According to r2SCAN with HSE06 band edges, Tl on Pb's site in Pb5O4(SO4) in P21/c (site 4e at 0.38 0.06 0.62, in the growth that favours it most) has a formation energy with Fermi level at valence band top (charge +1) of 0.15 eV, a formation energy with Fermi level at valence band top (charge 0) of 0.85 eV and a formation energy with Fermi level at valence band top (charge -1) of 1.90 eV.
At the r²SCAN level, a Br interstitial in EuNiIn$_5$ in P4/mmm shows a volume that one added Br atom takes up of 39.6 Å³ and a change of the cell's net moment with one Br atom added of 0.00 μB.
According to r2SCAN with the coupling to phonons, Y$_2$MgPd$_2$ in P4/mbm has a Sommerfeld coefficient γ in r2SCAN, with any correction for spin-orbit coupling of 11.18 mJ/(mol K²).
At the r2SCAN+rVV10 level, Sr$_5$Al$_2$Sb$_6$ in Pbam shows an energy above hull of 0.0 meV/atom, a cohesive energy of 3.61 eV/atom, a density of 4.80 g/cm³ and a formation energy with spin-orbit coupling of -0.993 eV/atom. Experimentally, Sr5Al2Sb6 (orthorhombic, Pnma) has a density of 4.83 g/cm³ (X-ray density).